First-principles data

1T-PtSe2 (P-3m1) by LDA (remark: doubtful: it relaxed to a cell whose proportions differ from the given one's by over 8%) => unit cell volume (Z = 1) 57.54 Å³
HfNb2O7 (Pa-3) by r2SCAN => cell volume (Z = 4) 777.2 Å³, volume per atom 19.43 Å³
SnGe (F-43m) by r2SCAN => cell volume 230.2 Å³, number of formula units Z 4, volume per atom 28.78 Å³
A15 Mo3Ga by BLYP => unit cell volume (Z = 2) 127.4 Å³, volume per atom 15.93 Å³